DFT results

Formula	Symmetry	Case	experiment	Functional	Remark	Result
RbCmPo2	R-3m	-	-	r2SCAN+rVV10	-	net magnetic moment 0.00 μB per formula unit
S6 Sb2 Ta3	P6_3/mcm, hexagonal	-	-	r²SCAN	-	small-sphere absorption in water over the 400–700 nm range 12 μm²/μm³; small-sphere absorption in water over the 700–1350 nm range 4.4 μm²/μm³
Hg2CdO2(SeO4)	P-1	-	-	r2SCAN shifted to the HSE06 gap	-	computed excess of the optical onset over the energy gap 0.94 eV; direct absorption onset at α = 10 μm⁻¹ 4.74 eV; direct optical absorption coefficient α at λ = 589 nm 0.00 per μm; ideal solar cell efficiency η (thickness L = 0.5 μm, direct absorption) 1.3 %
amorphous As40S35Te25	-	-	-	r2SCAN+rVV10	a learned potential made the glass; this method failed its lab check; its conductivities tend to be low	thermal conductivity (Allen-Feldman, 100 K) 0.128 W m⁻¹ K⁻¹; thermal conductivity (Allen-Feldman, 150 K) 0.136 W m⁻¹ K⁻¹; thermal conductivity (Allen-Feldman, 200 K) 0.140 W m⁻¹ K⁻¹; thermal conductivity (Allen-Feldman, 250 K) 0.142 W m⁻¹ K⁻¹; thermal conductivity (Allen-Feldman, 400 K) 0.144 W m⁻¹ K⁻¹; thermal conductivity (Allen-Feldman, 500 K) 0.145 W m⁻¹ K⁻¹
Rb3NaNp2Te6	C2/m	-	-	r2SCAN+rVV10	-	computed electronic band gap 0.95 eV
C15H13N5O	P-1, triclinic	-	-	r2SCAN+rVV10	-	EFG tensor eigenvalue Vzz for O -15.3 ×10²¹ V/m²; EFG asymmetry (O) 0.07; abs(CQ) for O 9.48 MHz; position of the highest-frequency peak in the oxygen NQR spectrum 2.84 MHz
Ba3In(BO3)3	R-3	gap: HSE06	-	the Bethe-Salpeter equation (on r2SCAN's bands, from HSE06's gap)	-	first bright exciton energy (based on the HSE06 gap) 4.89 eV
Al3 In2 P2 Sb3	R3m, rhombohedral	1 GPa	-	r²SCAN	without LO-TO splitting	maximum zone-center phonon frequency (no LO-TO splitting) 436 cm^-1
potassium thiobenzoate	C2/c, monoclinic	electrons in the conduction band	-	HSE06 + spin-orbit coupling	-	thermoelectric power at 600 K and a carrier density of 1e+18 cm⁻³ -654 uV/K; thermoelectric power at 600 K and a carrier density of 1e+19 cm⁻³ -456 uV/K; thermoelectric power at 600 K and a carrier density of 1e+20 cm⁻³ -262 uV/K; thermoelectric power at 600 K and a carrier density of 1e+21 cm⁻³ -102 uV/K
monoclinic Ni3Sn4(001) deposited on tetragonal CuInSe2(110)	-	-	-	r2SCAN+rVV10	this method failed a lab check: work of separation	work per unit area to separate the interface into two free surfaces 0.96 J/m^2
MnSbSe2Cl	C2/m	-	-	r2SCAN+rVV10	-	volume per atom 24.6 Å3/atom
Cd1 S4 Te1 Zn4	R3m, rhombohedral	-	-	PBEsol	-	lowest Γ-point phonon frequency excluding acoustic modes (imaginary reported as negative) 33.23 cm^-1
Cu1 Lu1 S2	P3m1, trigonal	(10-12) slab	-	r²SCAN	-	surface formation energy 0.57 J/m^2
In1 Ir1 La1 O6	P-31c, trigonal	-	-	r²SCAN	-	in-plane (ab) electron effective mass 1.7 mₑ; electron m* (∥ c) 13 mₑ
Co2O(AsO4)	Pnnm	-	-	r2SCAN+U	-	me* (DOS) 3.4 mₑ; electron effective density of states (Nc) at room temperature 1.6e+20 cm^-3; separation between the lowest conduction band and the next one of the same spin 0.31 eV; mh* 1.2 mₑ; hole density-of-states effective mass 3.1 mₑ; effective density of states in the valence band at room temperature 1.4e+20 cm^-3
cubic NiAl(110) deposited on cubic ScNiSb(110)	-	-	-	r2SCAN+rVV10	-	shortest nearest-neighbour distance across the interface 2.44 angstrom; interface dipole potential step ΔV 1.03 eV
Cu1 Pd16 Se31	P1, triclinic	-	-	r²SCAN	-	volume per atom 20.6 Å3/atom
rutile-type zirconia	-	-	-	SCAN+rVV10	-	directionally averaged hole effective mass (harmonic mean) 1.929 mₑ
Tl2NiMn2O6	R-3	-	-	r2SCAN+U+rVV10	-	⟨q_Bader⟩(Tl) 0.73 e; ⟨q_Bader⟩(Ni) 1.25 e; ⟨q_Bader⟩(Mn) 1.99 e; ⟨q_Bader⟩(O) -1.12 e
Ba3 Ca1 Te4	Cmmm, orthorhombic	+2% biaxial strain parallel to (001), zero out-of-plane strain	-	r²SCAN	-	lowest Γ-point phonon frequency excluding acoustic modes (imaginary reported as negative) 44.42 cm^-1; mean high-frequency relative permittivity 5.376; direction-averaged n(0) 2.319
In1 Rb1 Sb4	C2, monoclinic	-	-	HSE06	-	computed smallest direct gap 1.60 eV
Er4Co3Ga16	P4/mmm	-	-	r²SCAN	-	imaginary part of the dielectric constant due to interband transitions at 0.5 eV 34; imaginary part of the dielectric constant due to interband transitions at 0.75 eV 31; imaginary part of the dielectric constant due to interband transitions at 1 eV 40; imaginary part of the dielectric constant due to interband transitions at 1.25 eV 38; imaginary part of the dielectric constant due to interband transitions at 1.5 eV 37; imaginary part of the dielectric constant due to interband transitions at 2 eV 30
Co1 O6 Ru1 Sr3	C2/c, monoclinic	-	-	r2SCAN+U	-	Ru–O nearest-neighbor distance 1.95 angstrom; Co–O nearest-neighbor distance 2.09 angstrom; Sr–O nearest-neighbor distance 2.46 angstrom
wurtzite beryllium selenide	-	-	BeSe (F-43m): bulk modulus = 92.2 GPa	r²SCAN	-	bulk modulus K 79 GPa
NiSc2TiO6	R3	-	-	r2SCAN+U	-	ratio of bulk modulus to shear modulus 2.22; longitudinal speed of sound 8.21 km/s; shear wave velocity 4.35 km/s; mean sound velocity vm 4.86 km/s; characteristic Debye temperature Θ 654 K; theoretical minimum κL 1.9 W m⁻¹ K⁻¹
Al1 Zn3 Zr2	P6_3/mmc, hexagonal	-	-	r²SCAN	-	volume per atom 16.8 Å3/atom
Cs1 In8 Lu9 Se18	C2/m, monoclinic	-	-	r²SCAN	-	volume per atom 28.0 Å3/atom
HfZrO4	Pc	La on Hf's site next to Ta on Hf's site, an ordered alloy	-	HSE06	-	total magnetisation (charge state +1) 1 μ_B; total magnetisation (charge state 0) 0 μ_B; total magnetisation (charge state -1) 1 μ_B
cadmium cyanamide	R-3m, rhombohedral	Ru dopant on a Cd site, substituted fraction x = 1/8	-	PBEsol	-	computed E_gap (HOMO-LUMO) 0.840 eV
Ga1 Ge3 La2 Rh4	P-4m2, tetragonal	-	-	r²SCAN	-	relative increase in electrical resistivity with temperature at room temperature 0.35 % per K; 77 K resistivity 16 micro-ohm cm; lowest 8 nm nanowire resistivity among the three axes at room temperature 67 micro-ohm cm; electronic mean free path λ at room temperature weighted by contribution to the current 2.2 nm; τ_Drude (300 K) 4.6 fs; electronic thermal conductivity from the Wiedemann–Franz law at room temperature 9.6 W m⁻¹ K⁻¹
Mo3 Se8 V1	P-6m2, hexagonal	at T = 600 K	-	r2SCAN+rVV10	-	frequency ω at which the normalized cumulative κL reaches 50% 67 cm^-1; frequency ω at which the normalized cumulative κL reaches 90% 126 cm^-1
Ca1 Mg3 Rh2	P6/mmm, hexagonal	-	-	r²SCAN	-	imaginary part of the dielectric constant due to interband transitions at 0.5 eV 28; imaginary part of the dielectric constant due to interband transitions at 0.75 eV 45; imaginary part of the dielectric constant due to interband transitions at 1 eV 34; imaginary part of the dielectric constant due to interband transitions at 1.25 eV 16; imaginary part of the dielectric constant due to interband transitions at 1.5 eV 17; imaginary part of the dielectric constant due to interband transitions at 2 eV 12